## L12 Rh₃Ta
MS2 results
cell volume V (4 atoms): 57.29 Å³

## Au [Fm-3m]
r²SCAN+SOC results
cell volume (4 atoms): 69.77 Å³

## Ni6TiGe4 [P-6m2]
HSE06 hybrid DFT results
unit cell volume (Z = 1): 139.1 Å³

## La₂MgO₆Pt [P2₁/c]
r2SCAN meta-GGA results
unit cell volume (Z = 2): 249.6 Å³
volume per atom: 12.48 Å³

## Ag₂Cu₃Mo₃ [Amm2]
DFT (PBEsol) results
volume of the conventional unit cell (16 atoms): 231.9 Å³

## As₄GaInY₂ [P4/mmm]
r2SCAN meta-GGA results
unit cell volume: 188.9 Å³
number of atoms in the cell: 8

## Cu₂S₂V [P-3m1]
r²SCAN+rVV10 results
volume of the unit cell: 73.70 Å³
number of atoms in the cell: 5

## AgCu₂Ge [Fm-3m]
DFT-LDA results
unit cell volume: 216.0 Å³
number of atoms in the cell: 16

## BaGeO [R-3m]
vdW-DF2 results
unit-cell volume (hexagonal axes, Z = 6): 513.8 Å³
volume per atom: 28.55 Å³

## MgMnN₄Si₂ [Pc]
DFT (PBE) results
unit cell volume (Z = 2): 173.3 Å³

## RaH2Cl4 [Fddd]
r²SCAN+rVV10 results
cell volume V (Z = 8): 1476 Å³
volume per atom: 26.35 Å³

## Mn₅Te₄ [I4/m]
MACE-MPA-0 (machine-learned potential) results
unit cell volume: 362.8 Å³
number of atoms in the cell: 18

## WMo2O6 [I4/m]
r²SCAN+U results
unit-cell volume: 1065 Å³
number of atoms in the cell: 72

## Al₂GaIn₂P₃Sb₂ [C2]
r2SCAN meta-GGA results
volume of the unit cell: 1031 Å³
number of atoms in the cell: 40

## PoS₃Sr₄ [Pm-3m]
HSE06 hybrid DFT results
unit cell volume (8 atoms): 247.4 Å³

## LaTeF [P63/mmc]
AM05 results
conventional cell volume (6 atoms): 142.4 Å³

## Si2GeO6 [C2]
DFT-LDA results
unit cell volume: 217.9 Å³
number of formula units Z: 2

## cotunnite-type CaH₂ [Pnma]
r2SCAN meta-GGA results
cell volume (12 atoms): 142.1 Å³

## BNi₂Pd₄Ti₂ [I4/mmm]
HSE06 hybrid DFT results
remark: doubtful
cell volume V (18 atoms): 242.2 Å³

## Nb₃S₈Ta [P-6m2]
optB88-vdW results
unit cell volume: 240.2 Å³
number of formula units Z: 1
volume per atom: 20.01 Å³

## KTh2Te3 [P-3m1]
r2SCAN meta-GGA results
cell volume V (6 atoms): 211.3 Å³

## NiAs-type MgO
r2SCAN meta-GGA results
volume of the unit cell (4 atoms): 37.69 Å³

## LaSb2 [Cmce]
DFT (PBEsol) results
volume of the conventional unit cell (Z = 8): 707.7 Å³

## CoPaSi [Pnma]
r2SCAN meta-GGA results
unit cell volume: 205.6 Å³
number of atoms in the cell: 12
volume per atom: 17.13 Å³